First-principles data

## MgTiVP3O12 in No. 9
r2SCAN+U results
magnetic moment on the vanadium atom: 1.49 μB